{"compound": "Sr₃Te₂S", "space_group": "I4/mmm", "system": "Sm_Sr defect, crystallographic site 4e at (0, 0, 0.34), synthesis conditions most favoring the defect", "method": "r2SCAN+rVV10 with HSE06 band edges", "remark": "further charges may be stable", "formation energy for E_F in the middle of the band gap [eV]": -0.31}
{"compound": "BiScS3", "space_group": "P21/m", "system": "Bi vacancy, in the growth that favours it most", "method": "r2SCAN+rVV10 with HSE06 band edges", "remark": "further charges may be stable", "formation energy for E_F in the middle of the band gap [eV]": 1.06}